Simulation summary

- tetragonal KCuF3 (I4/mcm): r²SCAN convex hull distance ΔE_hull 0.0 meV/atom, crystal binding energy relative to isolated atoms 3.87 eV per atom, density ρ 4.00 g/cc
- Zn-Si-Ge-O glass (cation ratio Zn:Si:Ge = 57:30:13): r2SCAN+rVV10 (remark: a learned potential made the glass; this method failed its lab check; its conductivities tend to be low) kAF (T = 300 K) 0.652 W/m-K, thermal diffusivity α at 300 K 0.280 mm²/s
- PbGaO(BO3) (Pnma): r²SCAN hydrostatic pressure coefficient of the energy gap -86.8 meV/GPa, theoretical derivative of the band gap with respect to ln V 5.78 eV, theoretical volume deformation potential of the minimum direct band gap 5.66 eV, bulk modulus under hydrostatic loading 66.5 GPa
- Ba3Al2P4 (C2/c): r2SCAN+rVV10 (remark: without LO-TO splitting) highest Γ-point phonon frequency 397 cm-1
- TiRh4Al5 (P4/mmm): r²SCAN (remark: metallic, and in good metals electrons carry most of the heat) electronic thermal conductivity from the Wiedemann–Franz law at 300 K 45 W/m-K, ratio of bulk modulus to shear modulus 1.75, vl 6.65 km/s, shear-wave speed cs 3.79 km/s, Debye-averaged speed of sound 4.21 km/s, Debye temperature 523 K, lower limit of lattice thermal conductivity 1.4 W/m-K
- AgGaAl2 (R-3m), (01-12) surface: r²SCAN specific surface energy 0.81 J/m^2
- Ni14GaSn (P4/mmm): r²SCAN main component Vzz of the EFG tensor at Ga -0.61 ×10²¹ V/m², EFG asymmetry parameter η at the Ga site 0.00, Ga quadrupolar coupling constant CQ (absolute value) 2.50 MHz, highest pure quadrupole resonance frequency of gallium 1.25 MHz, main component Vzz of the EFG tensor at Sn 2.09 ×10²¹ V/m², EFG asymmetry parameter η at the Sn site 0.00
- Mg3HgS3Se (Amm2), in the Cd3HgS3Se lattice: PET-OMat-S (machine-learned potential) bulk modulus B 34 GPa
- SrMg3TiN4 (I41/a), V_{Mg}, 16f lattice site located at 0.02, 0.41, 0.56: r2SCAN with HSE06 band edges N_unpaired (q = -1) 1, N_unpaired (q = -2) 0.00
- Fr2Li2GeO4 (P-1): HSE06 theoretical Eg^dir 4.69 eV, theoretical E_gap with SO coupling 4.56 eV, theoretical spin-orbit-corrected direct band-gap energy 4.64 eV
- BaBi2O4 (C2/m): r2SCAN+rVV10 with the gap of HSE06, with independent particles k_film(365 nm) 0.00, 365 nm refractive index (RI) of the film 2.47
- CsCuBr3 (C2221), (011) surface, ending in Br over Cu (out of CuBr), half a plane of Br, Br (out of CuBr) and Br, from the bulk band edges: HSE06 E_vac − E_VBM 7.24 eV
- Ba2Pb2YCu3O8 (P2221): r²SCAN critical temperature for antiferromagnetic order 210 K, TMF 366 K, paramagnetic Curie temperature θp -329 K, magnon band width 439 meV, maximum magnon velocity 140 km/s
- non-crystalline Hf0.95Al0.05O1.98: r²SCAN (remark: a learned potential made the glass) zero-frequency dielectric constant 17.588
- Ba2Ge3 (Cmcm): r²SCAN real part of the dielectric function at 633 nm 4.6, imaginary part of the dielectric function at 633 nm 9.9
- amorphous InGaZnO4, Ce on In's site, mean over sites, Fermi level at the valence band's top, against fcc Ce and tetragonal In: r²SCAN (remark: the same calculation in HSE06 failed its lab check; a learned potential made the glass) defect formation energy (q = +1) -6.15 eV
- NaAlCrF6 (Imma): r2SCAN+U shifted to the HSE06 gap static refractive index n(0) 1.40, high-frequency relative permittivity 1.95, n at 589 nm 1.40, birefringence in the long-wavelength limit 0.029, optical anisotropy Δn (589 nm) 0.033, Abbe number 76
- BiO2 (C2/c): r²SCAN rms displacement of O along one axis at 0 K 6.0 pm, rms displacement of O along one axis at 300 K 9.7 pm, rms displacement of Bi along one axis at 0 K 3.0 pm, rms displacement of Bi along one axis at 300 K 7.5 pm
- C12H10N4 (P21/c): r2SCAN+rVV10 ⟨V_Bader⟩(C) 10.0 Å³, ⟨V_Bader⟩(H) 6.3 Å³, ⟨V_Bader⟩(N) 15.9 Å³
- HgCd2SeS2 (Cmc21): HSE06+SOC σ/τ at zero doping and T = 900 K 0.0014 ×10¹⁸ per Ω m s
- sodalite-type Ca4Al6O13, conduction electrons: HSE06+SOC maximum S²σ/τ at 300 K 2.9 ×10¹⁰ W/(m K² s), maximum S²σ/τ at 600 K 8.0 ×10¹⁰ W/(m K² s), maximum S²σ/τ at 900 K 14 ×10¹⁰ W/(m K² s)
- LiCuScF6 (P42nm): r2SCAN shifted to the HSE06 gap static refractive index n(0) 1.47, high-frequency relative permittivity 2.17, n at 589 nm 1.48, birefringence in the long-wavelength limit 0.006, optical anisotropy Δn (589 nm) 0.006, Abbe number 86
- MgAu2SiS2Se2 (C2): LDA hole effective mass (harmonic mean over directions) 0.966 mₑ
- AgHg2BSe4 (I-4), +1.6% (001) biaxial strain, out-of-plane dimension fixed: r²SCAN lowest q = 0 optical phonon frequency ν_opt (minus sign if imaginary) 17.73 cm-1
- CsNaFeO3 (Cmcm): r2SCAN+U convex hull distance ΔE_hull 59 meV/atom, density ρ 4.71 g/cc
- LaCuAl4 (Cmcm): r²SCAN average volume per atom 18.7 A^3/atom
- Cd4BeSe5 (I-4), V_{Se}, 2c site (0, 0.5, 0.25), most favorable growth conditions for this defect: r2SCAN+rVV10 with HSE06 band edges defect formation energy at mid-gap 1.42 eV
- Tl2MgSn2S6 (C2/m): r2SCAN+rVV10 main component Vzz of the EFG tensor at Tl -10.4 ×10²¹ V/m², EFG asymmetry parameter η at the Tl site 0.02, main component Vzz of the EFG tensor at Mg 0.21 ×10²¹ V/m², EFG asymmetry parameter η at the Mg site 0.79, Mg quadrupolar coupling constant CQ (absolute value) 1.03 MHz, highest pure quadrupole resonance frequency of magnesium 0.283 MHz
- Ag3VTe4 (P-43m): r2SCAN+rVV10 bulk modulus B 22 GPa
- Sr2NiUO6 (P21/c), (010) surface: r2SCAN+U E_vac − E_VBM 5.59 eV
- Nb3Se4 (11-20) grown on Cu (100), lattice match 2: r2SCAN+rVV10 work of separation (WoS) 1.31 J/m^2, shortest nearest-neighbor distance across the interface 2.29 Å, V_CPD 0.0735 eV
- RaAc2PtO5 (P4/mbm): r²SCAN average volume per atom 17.2 A^3/atom